Simulation summary

TmPt2Si2 in I4/mmm / r2SCAN meta-GGA / formation energy -1.07 eV/atom